Computed values

La2MgWO6 (P-1) by r2SCAN+U → hole effective mass along a direction 18° from [1−1−1] 5.8 m_0, hole effective mass along a direction 19° from [01−1] 11 m_0, m_h* (15° from a) 18 m_0
Sc3HfZr2P6 (C2/m) by GGA-PBEsol → softest optical mode frequency at q = 0 (negative if unstable) 106.8 cm^-1
Y3InS6 (Cmc21) by HSE06 hybrid DFT → theoretical energy band gap 3.11 eV
RhIr3Si4 (Pm) by r2SCAN meta-GGA → number of electrons in occupied 4d states per Rh atom 8.4, DOS-weighted average of E − E_F over occupied Rh 4d states -3.30 eV, number of electrons in occupied 5d states per Ir atom 8.1, DOS-weighted average of E − E_F over occupied Ir 5d states -3.72 eV, number of electrons in occupied 3p states per Si atom 2.7, DOS-weighted average of E − E_F over occupied Si 3p states -4.81 eV
Ca2AgBi (P4/mmm) by r2SCAN+rVV10 → density of states at the Fermi level with spin-orbit coupling 0.30 per eV per atom
WCoP (P-62m) by r2SCAN meta-GGA → optical reflectivity R at 450 nm 47 %, optical reflectivity R at 550 nm 49 %, optical reflectivity R at 633 nm 50 %, optical reflectivity R at 650 nm 52 %
Ag3(AsF6)Br2 (C2/m) by r2SCAN meta-GGA → energy above the convex hull 0.0 meV/atom, cohesive energy of the solid 3.16 eV per atom, ρ 5.14 g/cm³
AcBrClF (R3m) by r2SCAN+rVV10 → F_vib(50 K) 28 meV/atom, F_vib(100 K) 22 meV/atom, F_vib(200 K) -1 meV/atom, F_vib(298 K) -35 meV/atom, F_vib(600 K) -182 meV/atom, F_vib(1000 K) -437 meV/atom